First-principles data

Crystal & Space group & Case & Theory & Remark & Result \\
\hline
Ni2Cu4Al & #160 & -2.4% (0001) biaxial strain, out-of-plane dimension fixed & HSE03 & doubtful & spin polarisation near the Fermi level -14.24 %; largest spin moment on one atom 1.045 μB \\
Re5Fe & #65 & - & r2SCAN meta-GGA & - & spin polarisation near the Fermi level -7.76 %; shear modulus (Hill average) 154.8 GPa; Young's modulus (Hill average) 402.1 GPa; Poisson's ratio (Hill average) 0.299; longitudinal speed of sound in a polycrystal 5.301 km/s; transverse speed of sound in a polycrystal 2.839 km/s \\
MoVSn2S8 & P3m1 & - & rVV10 & doubtful: the average over energy may be far from the value at the Fermi level itself, and can even change the other way & spin polarisation near the Fermi level -5.78 % \\
Gd3S2F4 & #139 & under uniaxial strain of -1.5% in the [001] direction & r2SCAN meta-GGA & - & spin polarisation near the Fermi level -92.23 %; largest spin moment on one atom 6.686 μB \\